DFT results

formula & space group & method & B0 [GPa] \\
\hline
CuAu-type MgIn & - & DFT (r2SCAN) & 47 \\
Fe1 La2 O6 Pd1 & No. 12 & r2SCAN+U & 161 \\
Ag1 In2 Te3 & No. 44 & r2SCAN+rVV10 & 31 \\
GeSi8C9 & P63cm & r2SCAN+rVV10 & 226 \\
Pt3 S2 Se4 & No. 8 & rVV10 & 52 \\
MnAs4 & C2/m & DFT (r2SCAN) & 40 \\
Ag3 La4 & No. 139 & DFT (r2SCAN) & 37 \\
F5 Mg1 Sb1 & No. 14 & DFT (r2SCAN) & 48 \\